r²SCAN gives Fe4SnAs12 (Im-3, no. 204) a magnetic moment per atom of 0.00 μB/atom.
r²SCAN gives Zr23RuN12 (Pmm2, no. 25) a magnetic moment per atom of 0.00 μB/atom.
r²SCAN predicts that Zr2FeSi2 (C2/m, no. 12) has a magnetic moment per atom of 0.00 μB/atom.
r²SCAN predicts that HfZrCo (Fmmm, no. 69) has a magnetic moment per atom of 0.00 μB/atom.
r2SCAN+rVV10 gives Ge12Sb (C2/m, no. 12) a magnetic moment per atom of 0.00 μB/atom.
HSE predicts that FePd5Sb (P4/mmm, no. 123) has a magnetic moment per atom of 0.00 μB/atom.
r²SCAN gives Y2(AsO4)(PO4) (I-4m2, no. 119) a magnetic moment per atom of 0.00 μB/atom.
HSE predicts that Ca3CdO4 (Imm2, no. 44) has a magnetic moment per atom of 0.00 μB/atom.
r²SCAN predicts that Cs3AcF7 (Cm, no. 8) has a magnetic moment per atom of 0.09 μB/atom.
GGA-PBEsol gives ZrVNi2Ge4 (P4mm, no. 99) a magnetic moment per atom of 0.09 μB/atom.
r2SCAN+rVV10 predicts that TiP3N6 (Pca2_1, no. 29) has a magnetic moment per atom of 0.00 μB/atom.
r2SCAN+U gives TlSr2MnO5 (P4/mmm, no. 123) a magnetic moment per atom of 0.00 μB/atom.
r²SCAN predicts that CoPd4Ga5 (P4/mmm, no. 123) (lattice fixed to that of CoPd4Al5) has a magnetic moment per atom of 0.10 μB/atom.
r²SCAN predicts that FePdS2 (P-6m2) has a magnetic moment per atom of 0.62 μB/atom.
r²SCAN gives La2Fe2Ga2C (C2/m, no. 12) a magnetic moment per atom of 0.00 μB/atom.
r2SCAN+rVV10 gives BiSb3SiTe3 (C2/m) a magnetic moment per atom of 0.00 μB/atom.
r²SCAN predicts that Li3NpO4 (I4/mmm, no. 139) has a magnetic moment per atom of 0.00 μB/atom.
r2SCAN+U+rVV10 gives thortveitite-type cobalt(II) pyrophosphate a magnetic moment per atom of 0.00 μB/atom.
GGA-PBE predicts that rock salt vanadium mononitride has a magnetic moment per atom of 0.00 μB/atom.
r²SCAN gives Ba2Cu3O5 (Immm, no. 71) a magnetic moment per atom of 0.00 μB/atom.
r²SCAN gives Na2Mn2Se3 (C2/c) a magnetic moment per atom of 0.00 μB/atom.
r2SCAN+rVV10 gives V3Te2Se4 (P3m1) a magnetic moment per atom of 0.00 μB/atom.
LDA+U predicts that GdTlS2 (R-3m, no. 166) has a magnetic moment per atom of 1.75 μB/atom.
r2SCAN+U+rVV10 predicts that Cu3MgV4O14 (P1, no. 1) (remark: the magnetic order is undecided) has a magnetic moment per atom of 0.05 μB/atom.